Simulation summary

DFT (r2SCAN) predicts that Mg2ScPN4 (space group Pmn21) has an ion-clamped dielectric constant of 4.69, an ionic contribution to the dielectric constant of 5.61, a refractive index n of 2.17, a birefringence of 0.101, a reflectivity below the band gap of 0.136 and an electronic polarizability of 12.3 Å³ per formula unit. hybrid DFT (HSE06) gives Fr<sub>2</sub>NaCrCl<sub>6</sub> (space group Fm-3m) a largest sphere-integrated Cr moment magnitude of 2.78 μB. r2SCAN+U gives alpha-nickel molybdate (space group C2/m) an electron DOS mass m<sub>de</sub> of 9.3 m_0, an electron effective density of states (Nc) at room temperature of 7.2e+20 cm⁻³, a ΔE to next CB (same spin) of 0.00 eV, an energy offset to the CBM of the other spin channel of 0.04 eV, an effective mass (holes) of 2.7 m_0 and a m<sub>dh</sub>* of 4.4 m_0. DFT (r2SCAN) gives Ti<sub>4</sub>Nb<sub>2</sub>Sn<sub>3</sub>C<sub>3</sub> (space group C2/c) a plasma frequency of 3.82 eV, a v<sub>F</sub>,rms of 4.20 ×10⁵ m/s, a bulk resistivity × electron mean free path of 16.7 ×10⁻¹⁶ Ω m², a ħω_p,min of 2.19 eV, a max. plasma freq. of 4.42 eV and a resistivity–mean free path product along the best axis of 13.0 ×10⁻¹⁶ Ω m².